{"formula": "Rh5Cd2B2As", "sg": "P4/mbm", "case": "interstitial H", "xc": "LDA", "Eb of one added H atom [eV]": -0.51, "relaxation volume Ω_rel of an interstitial hydrogen atom [Å3]": 4.1, "Δμ_tot of the cell upon incorporation of a single H atom [Bohr magnetons]": 0.00}